First-principles data

[GAM] NbV4Co (space group No. 216) (remark: doubtful): cell volume V (Z = 4) = 344.9 Å³
[PBE] Nb: cell volume V (2 atoms) = 36.37 Å³, volume per atom = 18.18 Å³
[EAM (force field)] TaAl (space group No. 187) (remark: doubtful: it relaxed to a cell whose proportions differ from the given one's by over 8%): cell volume V (Z = 1) = 35.13 Å³, volume per atom = 17.56 Å³
[r²SCAN] Rh2GeAs (space group No. 31): cell volume V = 122.6 Å³, number of formula units Z = 2, volume per atom = 15.32 Å³
[r²SCAN] BaLa2BeO5 (space group No. 140): cell volume V = 505.4 Å³, number of formula units Z = 4
[r2SCAN+rVV10] CsZr4N5 (space group No. 194): cell volume V = 281.0 Å³, number of atoms in the cell = 20
[optB88-vdW] FeB-type HfSi: cell volume V (Z = 4) = 137.5 Å³
[r2SCAN+rVV10] C10H4N2S2 (space group P-1): cell volume V (18 atoms) = 219.6 Å³
[rMS-RPBEl] TaNbNiAl (space group No. 216): cell volume V (Z = 4) = 246.6 Å³
[PBEsol] La3AgSiS7 (space group P63): cell volume V (24 atoms) = 530.3 Å³
[PBEsol] Cs2SCl2Br4 (space group No. 139): cell volume V = 568.8 Å³, number of formula units Z = 2
[PBEsol] ordered In0.75Al0.25P (space group No. 166): cell volume V (hexagonal axes, 24 atoms) = 461.2 Å³
[PBEsol] Ga4Bi3Sb (space group P-43m): cell volume V = 247.1 Å³, number of atoms in the cell = 8
[r²SCAN] Hf3MnRu2 (space group No. 123): cell volume V (Z = 1) = 101.3 Å³, volume per atom = 16.88 Å³
[LDA] Co2AgSi4 (space group R-3m): cell volume V (hexagonal axes, 21 atoms) = 285.5 Å³
[r2SCAN+rVV10] Ga2PSe (space group No. 194): cell volume V (Z = 4) = 358.4 Å³
[r2SCAN+rVV10] ordered Mg0.2Zn0.8O (space group No. 87): cell volume V = 191.0 Å³, number of atoms in the cell = 20
[PET-OMAD-S (machine-learned potential)] Mg3ZnTeSe3 (space group No. 74): cell volume V = 680.7 Å³, number of formula units Z = 4
[r²SCAN] SiGe (space group P3m1): cell volume V = 213.0 Å³, number of formula units Z = 5
[r2SCAN+U] Na2CoTiO4 (space group P2/c): cell volume V (Z = 2) = 170.1 Å³
[r²SCAN] Ag2SbTeS4 (space group C2/c): cell volume V (32 atoms) = 697.9 Å³
[MACE-MPA-0 (machine-learned potential)] InLaPt4 (space group F-43m): cell volume V = 465.0 Å³, number of formula units Z = 4
[MEAM (force field)] Co3Pd (space group No. 139): cell volume V (Z = 2) = 98.11 Å³, volume per atom = 12.26 Å³
[PBE] KAg3Br4 (space group No. 221): cell volume V (Z = 1) = 219.7 Å³, volume per atom = 27.46 Å³